First-principles data

Crystal & Space group & Theory & Result \\
\hline
monoclinic Ge3Si3N8 & Pm & DFT (PBE) & unit cell volume (14 atoms) 165.3 Å³; volume per atom 11.81 Å³ \\
FeCo & Fd-3m & DFT (r2SCAN) & unit cell volume 181.6 Å³; number of formula units Z 8; volume per atom 11.35 Å³ \\